DFT results

We ran DFT-r2SCAN on tetragonal TiNiSi2 (space group P4/mmm) and found that its volume of the conventional unit cell (Z = 1) is 50.12 Å³. We ran BEEF-vdW on monoclinic La6As3P (space group Cm) and found that its volume of the conventional unit cell is 668.2 Å³, its number of atoms in the cell is 20 and its volume per atom is 33.41 Å³. We ran r²SCANh on LaAsS (space group Pnma) and found that its volume of the conventional unit cell (24 atoms) is 581.3 Å³. We ran DFT-r2SCAN on orthorhombic Dy3Pd2Ge3 (space group Cmcm) and found that its volume of the conventional unit cell is 647.7 Å³ and its number of atoms in the cell is 32. When triclinic CuWO4 (space group P-1) is calculated with r²SCAN+D4, the volume of the conventional unit cell is 131.9 Å³ and the number of formula units Z is 2. When orthorhombic SnS (space group Cmcm) is calculated with r²SCAN+rVV10, the volume of the conventional unit cell (Z = 4) is 228.5 Å³. When monoclinic YLuTi2N2O4 (space group C2) is calculated with DFT-r2SCAN, the volume of the conventional unit cell is 227.3 Å³, the number of atoms in the cell is 20 and the volume per atom is 11.36 Å³. When TiNb2Cr (space group P4/mmm) is calculated with WC, the volume of the conventional unit cell (4 atoms) is 62.65 Å³.